Calculated properties

Q: What does MACE-MPA-0 (machine-learned potential) give for FeB-type HfSi in Pnma?
A: The minimum optical phonon frequency ω_min at the Γ point (imaginary modes negative) is 91.19 cm⁻¹.

Q: What does PET-OMat-S (machine-learned potential) give for monoclinic Nb10CoRh in C2/m (-3% (100) biaxial strain)?
A: The minimum optical phonon frequency ω_min at the Γ point (imaginary modes negative) is 67.10 cm⁻¹.

Task: estimate the DFT-HSE06 result for NbAu in P4/mmm.
Answer: minimum optical phonon frequency ω_min at the Γ point (imaginary modes negative) 133.3 cm⁻¹

Task: estimate the DFT-PBEsol result for tetragonal Cs2PbCl5Br in I4mm.
Answer: minimum optical phonon frequency ω_min at the Γ point (imaginary modes negative) 34.53 cm⁻¹